Q: What does BEEF-vdW give for Ni12LaB6 (space group Cmc2_1, #36)?
A: The spin moment of Ni is 0.00 μB.